First-principles data

We ran r²SCAN+rVV10 and r²SCAN on Ag2CaSiSe4 (space group I222) and found that its phonon frequency ω of the mode with the highest Raman intensity is 222 cm^-1, its area percentage of the strongest Raman peak is 50, its scattering efficiency of the strongest Raman line is 2900 ×10⁻⁹ per cm per sr, its spectrally integrated Raman efficiency (all bands) is 5900 ×10⁻⁹ per cm per sr and its directionally averaged high-frequency permittivity is 7.08. We ran r²SCAN+rVV10 and r²SCAN on V2PbO6 (space group C2/m) and found that its phonon frequency ω of the mode with the highest Raman intensity is 966 cm^-1, its area percentage of the strongest Raman peak is 24, its scattering efficiency of the strongest Raman line is 1900 ×10⁻⁹ per cm per sr, its spectrally integrated Raman efficiency (all bands) is 7800 ×10⁻⁹ per cm per sr and its directionally averaged high-frequency permittivity is 5.20.